- orthorhombic Y2Te3 (yttrium(III) telluride) (Immm): a calculation of effective masses (r2SCAN on HSE06+D3's structure, without spin-orbit coupling) mean hole mass 0.40 mₑ, hole mass in the lightest direction 0.35 mₑ, hole mass in the heaviest direction 0.45 mₑ, density-of-states mass of the holes 0.57 mₑ, holes' distance to the next band at their edge 0.02 eV, holes' least distance to the next band, among the states near their edge 0.00 eV